tetragonal Al3MgCu2PS5 (P-4m2, #115) / r²SCAN / unit cell volume (48 atoms): 928.3 Å³
monoclinic Al4BN2As3 (Cm, #8) / GGA-PBEsol / unit cell volume: 311.4 Å³ / number of formula units Z: 2
MgTiB4 (Pmmm) / r²SCAN / unit cell volume (Z = 1): 53.70 Å³ / volume per atom: 8.950 Å³
trigonal LuNaCs2Cl6 (P-3m1, #164) / r2SCAN+rVV10 / unit cell volume (Z = 1): 300.6 Å³ / volume per atom: 30.06 Å³
orthorhombic Hg3MgS2Se2 (Fmm2, #42) / r²SCAN / unit cell volume (32 atoms): 861.1 Å³ / volume per atom: 26.91 Å³
orthorhombic TaCs3O4 (Pnma, #62) / r²SCAN / unit cell volume: 801.0 Å³ / number of atoms in the cell: 32
hexagonal PdZrGe (P-62m, #189) / MS-PBEl / unit cell volume: 153.4 Å³ / number of atoms in the cell: 9 / volume per atom: 17.04 Å³
tetragonal Ga2InMg9 (P4/mmm, #123) / r²SCAN / unit cell volume: 249.0 Å³ / number of formula units Z: 1 / volume per atom: 20.75 Å³
Mg2Lu2Zr (I4/mmm) / PET-OMAD-S (machine-learned potential) / unit cell volume (Z = 2): 243.6 Å³
cubic AgTl (Pm-3m, #221) / r2SCAN+D3(BJ) / unit cell volume (2 atoms): 44.21 Å³
monoclinic Ni4Pt3Fe2Mn3 (Pm, #6) / PET-OMat-S (machine-learned potential) (remark: not the ground state) / unit cell volume (Z = 1): 144.1 Å³
orthorhombic ZnPd2V (Fmmm, #69) / PET-OMat-S (machine-learned potential) / unit cell volume: 232.7 Å³ / number of formula units Z: 4
CsC8Te (P21/c) / r2SCAN+rVV10 / unit cell volume (Z = 4): 782.8 Å³
LaRh2Si2 (I4/mmm) / PET-OMat-S (machine-learned potential) / unit cell volume (10 atoms): 177.0 Å³
tetragonal PbClI (P4/nmm, #129) / r²SCAN / unit cell volume (6 atoms): 186.9 Å³
trigonal Sn2MgO3 (P3m1, #156) / LDA (remark: doubtful: it relaxed to a cell whose proportions differ from the given one's by over 8%) / unit cell volume: 194.4 Å³ / number of atoms in the cell: 12 / volume per atom: 16.20 Å³
Ni3Mg2Si Laves phase / mBEEF / unit cell volume (hexagonal axes, Z = 3): 230.1 Å³ / volume per atom: 12.78 Å³
rhombohedral Y3Au3SeS5 (R3, #146) / PET-OMat-S (machine-learned potential) / unit cell volume (hexagonal axes, Z = 3): 905.6 Å³
La2Ag2Zn (P4/mbm) / r²SCAN / unit cell volume: 262.0 Å³ / number of formula units Z: 2
AlB2-type Ga2Ca / r²SCAN / unit cell volume (3 atoms): 68.46 Å³
rock-salt hafnium carbide / PET-OMat (a learned potential that was trained on PBE), at its own relaxed structure and not DFT's / unit cell volume: 100.2 Å³ / number of formula units Z: 4
orthorhombic ZnLa (Pnma, #62) / r²SCAN / unit cell volume: 210.7 Å³ / number of atoms in the cell: 8
orthorhombic Pt3Ag (Pmmm, #47) / GGA-PBEsol / unit cell volume: 61.37 Å³ / number of formula units Z: 1
C15 Co2Ti (Fd-3m, #227) / PET-OMat-S (machine-learned potential) / unit cell volume: 293.7 Å³ / number of formula units Z: 8 / volume per atom: 12.24 Å³